Simulation summary

| Compound | Space group | System | Theory | Calculated band-gap energy [eV] |
|---|---|---|---|---|
| KLaTeSe | R3m, #160 | - | DFT-HSE06 | 2.4 |
| Y3CuSnS7 | P63 | - | DFT (LDA) | 1.5 |
| CaHf2Zr3N6 | C2/m | - | DFT-HSE06 | 0.0 |
| Li2Te | Pnma | - | DFT-HSE06 | 3.1 |
| Cd4Te3Se | P-43m | - | DFT-HSE06 | 1.4 |
| AuAsF6 | F-43m | - | DFT-HSE06 | 3.1 |
| Na3Sc2TiS6 | C2/m, #12 | - | DFT-HSE06 | 1.9 |
| K2PdTe3O12 | R-3m, #166 | - | DFT-HSE06 | 3.0 |
| CaMgScAg3 | I4/mmm | - | HSE12s | 0.0 |
| (110) WMo2Co2 surface | I4mm, #107 | 8.8 Å film | DFT-PBEsol | 0.0 |
| InGaS2 | I4/mcm, #140 | - | DFT-HSE06 | 0.0 |
| BeSe2 | Pnnm, #58 | at 2 GPa | r²SCAN-L | 0.5 |